Computed values

compound  symmetry  theory  mean static permittivity  mean polar phonon [meV]  mean phonon [meV]
inverse spinel Zn$_2$SnO$_4$  P4$_1$22  r2SCAN  10.6  68  42
ordered InAs$_{0.5}$P$_{0.5}$  I$\bar{4}$2d  r2SCAN  13.9  36  22
pseudobrookite-type Al$_2$TiO$_5$  -  r2SCAN  13.8  94  57
monoclinic Sr$_2$SiO$_4$  -  r2SCAN  12.3  51  46